[r2SCAN] tetragonal Al1 Mg5 Pd4 (P4/mmm): reflectance at 450 nm = 65 %, reflectance at 550 nm = 71 %, reflectance at 633 nm = 73 %, reflectance at 650 nm = 74 %
[r2SCAN] tetragonal In2 Ir3 Zn1 (P4/mmm): reflectance at 450 nm = 47 %, reflectance at 550 nm = 50 %, reflectance at 633 nm = 53 %, reflectance at 650 nm = 53 %
[r2SCAN] monoclinic Pd1 Pt1 Zn1 (Cm): reflectance at 450 nm = 56 %, reflectance at 550 nm = 61 %, reflectance at 633 nm = 64 %, reflectance at 650 nm = 65 %
[r2SCAN] monoclinic In1 Mg8 Ni2 (C2/m): reflectance at 450 nm = 73 %, reflectance at 550 nm = 74 %, reflectance at 633 nm = 72 %, reflectance at 650 nm = 72 %
[r2SCAN] orthorhombic Au2 La3 Sc1 (Ibam): reflectance at 450 nm = 55 %, reflectance at 550 nm = 60 %, reflectance at 633 nm = 60 %, reflectance at 650 nm = 60 %
[r2SCAN] orthorhombic Ni3 Zr2 (Cmce): reflectance at 450 nm = 58 %, reflectance at 550 nm = 63 %, reflectance at 633 nm = 65 %, reflectance at 650 nm = 65 %
[r2SCAN] tetragonal GdB4 (gadolinium tetraboride) (P4/mbm): reflectance at 450 nm = 30 %, reflectance at 550 nm = 35 %, reflectance at 633 nm = 39 %, reflectance at 650 nm = 41 %
[r2SCAN] monoclinic Ge5 Ir2 (C2/c): reflectance at 450 nm = 47 %, reflectance at 550 nm = 44 %, reflectance at 633 nm = 46 %, reflectance at 650 nm = 46 %
[r2SCAN] monoclinic Cu4 Mg5 (C2/m): reflectance at 450 nm = 76 %, reflectance at 550 nm = 73 %, reflectance at 633 nm = 69 %, reflectance at 650 nm = 68 %
[r2SCAN] cubic Gd1 Hg1 (Pm-3m): reflectance at 450 nm = 46 %, reflectance at 550 nm = 53 %, reflectance at 633 nm = 57 %, reflectance at 650 nm = 59 %
[r2SCAN] ZrNbGe (Pnma): reflectance at 450 nm = 47 %, reflectance at 550 nm = 51 %, reflectance at 633 nm = 52 %, reflectance at 650 nm = 53 %
[r2SCAN] tetragonal Al1 Ni9 Sb2 (P4/mmm): reflectance at 450 nm = 52 %, reflectance at 550 nm = 64 %, reflectance at 633 nm = 68 %, reflectance at 650 nm = 69 %
[r2SCAN] orthorhombic Ca3 In3 Zn8 (Immm): reflectance at 450 nm = 69 %, reflectance at 550 nm = 72 %, reflectance at 633 nm = 71 %, reflectance at 650 nm = 71 %
[r2SCAN] BaIrAgGa2 (P4/mmm): reflectance at 450 nm = 43 %, reflectance at 550 nm = 40 %, reflectance at 633 nm = 38 %, reflectance at 650 nm = 38 %
[r2SCAN] orthorhombic Ge3 La2 Zn2 (Cmcm): reflectance at 450 nm = 51 %, reflectance at 550 nm = 53 %, reflectance at 633 nm = 52 %, reflectance at 650 nm = 52 %
[r2SCAN] orthorhombic C2 Hf4 Si1 (Cmcm): reflectance at 450 nm = 42 %, reflectance at 550 nm = 41 %, reflectance at 633 nm = 42 %, reflectance at 650 nm = 42 %
[r2SCAN+rVV10] Ag2SiTe3 (Imm2): reflectance at 450 nm = 32 %, reflectance at 550 nm = 33 %, reflectance at 633 nm = 30 %, reflectance at 650 nm = 30 %
[r2SCAN] NbPdB (Cmcm): reflectance at 450 nm = 54 %, reflectance at 550 nm = 58 %, reflectance at 633 nm = 56 %, reflectance at 650 nm = 56 %
[r2SCAN] rhombohedral Ga1 Pd2 Sc4 (R-3m): reflectance at 450 nm = 40 %, reflectance at 550 nm = 43 %, reflectance at 633 nm = 50 %, reflectance at 650 nm = 51 %
[r2SCAN] tetragonal C4 Hf4 Zr1 (I4/m): reflectance at 450 nm = 41 %, reflectance at 550 nm = 47 %, reflectance at 633 nm = 49 %, reflectance at 650 nm = 49 %
[r2SCAN] MgZn4Ga (F-43m): reflectance at 450 nm = 85 %, reflectance at 550 nm = 86 %, reflectance at 633 nm = 88 %, reflectance at 650 nm = 88 %
[r2SCAN] V6CoNi (Pm-3): reflectance at 450 nm = 62 %, reflectance at 550 nm = 71 %, reflectance at 633 nm = 71 %, reflectance at 650 nm = 71 %
[r2SCAN] tetragonal Al1 Si4 Sr2 Zn3 (P-4m2): reflectance at 450 nm = 53 %, reflectance at 550 nm = 48 %, reflectance at 633 nm = 46 %, reflectance at 650 nm = 46 %
[r2SCAN] tetragonal Rh5 Ta4 Zn1 (P4/mmm): reflectance at 450 nm = 55 %, reflectance at 550 nm = 58 %, reflectance at 633 nm = 57 %, reflectance at 650 nm = 56 %